Calculated properties

| formula | symmetry | theory | remark | result |
|---|---|---|---|---|
| Cs2CaICl3 | Immm | PET-MAD-S 1.6 (machine-learned potential) | - | unit cell volume (Z = 2) 575.4 Å³ |
| La₂Zr₂S₇ | Fd3̄m | MS0 | - | unit cell volume (Z = 8) 2208 Å³ |
| MnCuCdIn | P4mm | DFT-PBEsol | - | volume of the conventional unit cell (Z = 1) 64.99 Å³ |
| Fe₅NiO₈ | F4̄3m | DFT-PBE | - | unit cell volume (Z = 4) 586.4 Å³ |
| RuBiSb | P2₁/c | DFT (r2SCAN) | - | cell volume 273.4 Å³; number of atoms in the cell 12; volume per atom 22.78 Å³ |
| InSeS | P2₁/c | PET-OMat-S (machine-learned potential) | - | unit-cell volume 328.9 Å³; number of formula units Z 4; volume per atom 27.41 Å³ |
| HfNi₂Si₂ | I4/mmm | DFT (r2SCAN) | - | volume of the unit cell 133.3 Å³; number of formula units Z 2 |
| Cs₄AuCuAs₂ | C2/m | r2SCAN+rVV10 | - | cell volume V 550.4 Å³; number of atoms in the cell 16 |
| C₂Cl₄N₃P | Cmcm | rVV10 | - | unit cell volume (40 atoms) 760.4 Å³ |
| Zr5Ti7O24 | Pc | DFT (r2SCAN) | - | volume of the unit cell (72 atoms) 772.6 Å³ |
| Mn4BeAlB4 | Pmma | DFT (r2SCAN) | - | volume of the conventional unit cell (Z = 2) 180.2 Å³; volume per atom 9.010 Å³ |
| In₄Ga₃AlN₈ | Pm | DFT-PBE | - | unit cell volume (16 atoms) 219.2 Å³ |
| Cs₃Rb₂NpS₆ | C2/m | r2SCAN+rVV10 | - | unit-cell volume 809.0 Å³; number of formula units Z 2 |
| Cr₄Hf₂Si₅ | Ibam | DFT-PBE | - | unit-cell volume 597.1 Å³; number of atoms in the cell 44; volume per atom 13.57 Å³ |
| RbNi(CN)2Cl | I4/mmm | DFT (r2SCAN) | - | unit cell volume 545.2 Å³; number of atoms in the cell 28 |
| NiPd₄Ag₂ | Cmmm | DFT (r2SCAN) | - | conventional cell volume 213.1 Å³; number of formula units Z 2 |
| TiPt6Si4 | P-6m2 | optB88-vdW | - | unit cell volume (11 atoms) 170.2 Å³ |
| Co₃Pt₄Cu₅ | P3m1 | hybrid DFT (HSE06) | doubtful: the cell isn't fully relaxed | unit cell volume 160.5 Å³; number of formula units Z 1 |
| CsRbLi₃I₅ | Cm | DFT (r2SCAN) | - | volume of the conventional unit cell (20 atoms) 763.5 Å³ |
| CsKIn₂Pb₂ | P4mm | r2SCAN+rVV10 | - | unit cell volume 221.4 Å³; number of formula units Z 1 |
| Cu | - | DFT (LDA) | - | cell volume V (4 atoms) 43.51 Å³ |
| Ge₃Si₂ | R3̄m | DFT (r2SCAN) | - | cell volume (hexagonal axes) 650.9 Å³; number of formula units Z 6 |
| Sr₂Si₅N₈ | Pmn2₁ | DFT (r2SCAN) | - | unit cell volume (Z = 2) 363.6 Å³ |
| Na₂ZnSnSTe₃ | Cm | DFT-PBEsol | - | cell volume (16 atoms) 515.3 Å³ |
| Ag₄Ga₃ | Fmm2 | MACE-MPA-0 (machine-learned potential) | doubtful | unit cell volume 502.4 Å³; number of atoms in the cell 28 |
| SrRu₂Si | P2₁/m | DFT (r2SCAN) | - | unit cell volume (80 atoms) 1771 Å³ |
| CsFeTe₂ | C2/m | r2SCAN+rVV10 | - | unit cell volume (16 atoms) 581.8 Å³; volume per atom 36.36 Å³ |
| In₂AlSb₃ | Imm2 | PET-OMat-S (machine-learned potential) | - | cell volume V 411.0 Å³; number of formula units Z 2 |
| HfTa₂V₃N₆ | P6̄m2 | HISS | - | unit cell volume 114.4 Å³; number of atoms in the cell 12 |
| BaSbO₃ | R3̄ | hybrid DFT (HSE06) | - | unit cell volume (hexagonal axes) 455.1 Å³; number of atoms in the cell 30; volume per atom 15.17 Å³ |
| Eu₃As₂O₆ | R3̄m | DFT (r2SCAN) | - | unit cell volume (hexagonal axes, Z = 3) 504.9 Å³ |
| CuAg₆Sn₂ | P6̄2m | SG4 | - | cell volume V (9 atoms) 159.9 Å³; volume per atom 17.76 Å³ |